Calculated properties

Formula & Symmetry & Method & λ at the reflectance dip [nm] & Reflectivity at the dip wavelength [%] \\
\hline
cubic rhenium(VI) oxide & - & r²SCAN & 510 & 0.0 \\
Y₂Pt₄Ga₃Sn & P-4m2, No. 115 & r²SCAN & 400 & 38 \\